DFT results

| Formula | Space group | Functional | Remark | Result |
|---|---|---|---|---|
| Hf2CrIr | Fm-3m | r²SCAN | - | mean Bader basin volume (Hf) 13.4 Å³; mean Bader basin volume (Cr) 15.0 Å³; mean Bader basin volume (Ir) 25.7 Å³ |
| MoAgNaCl6 | P-31c | HSE06 | - | calculated band gap 1.29 eV |
| ordered Na0.5Li1.5Si3 | Pnma | r2SCAN + SOC | The undoped crystal's own electrons and holes change the coefficient by 10 μV/K or more up to 10¹⁸ per cm³ at 300 K, up to 10¹⁹ at 600 K and up to 10²⁰ at 900 K, and the second set's often at heavier doping and lower temperature too. Those values hang on the gap, and on giving electrons and holes the same relaxation time. r2SCAN usually makes a gap too narrow. HSE06 gives these bands a gap of 0.47 eV | undoped Seebeck coefficient (300 K) 88 μV/K |
| SnGaPd | Pnma | r²SCAN | - | states at Fermi level with spin-orbit coupling 0.34 per eV per atom |